Computed values

We ran r2SCAN+rVV10 on ZrWS3Se (space group Pm) (+3% uniaxial strain along [001]) and found that its largest W–ligand distance in the first coordination shell is 2.571 Å and its strain averaged over the two transverse directions is -0.586 %.
When WAlO4 (space group C2/m) (-1% biaxial strain in the (010) plane) is calculated with hybrid DFT (HSE06), the largest W–ligand distance in the first coordination shell is 2.021 Å and the strain perpendicular to the (010) plane is 0.632 %.